{"compound": "TaNbSe2Cl2", "space_group": "P3m1", "method": "r2SCAN+D4", "net magnetic moment [μB/atom]": 0.00}
{"compound": "SrAuSn", "space_group": "P63/mmc", "method": "r2SCAN", "net magnetic moment [μB/atom]": 0.18}
{"compound": "LiBiF6", "space_group": "R-3", "method": "r2SCAN", "net magnetic moment [μB/atom]": 0.00}
{"compound": "cubic FeF₄", "space_group": "Im-3, cubic", "method": "PBE", "net magnetic moment [μB/atom]": 0.80}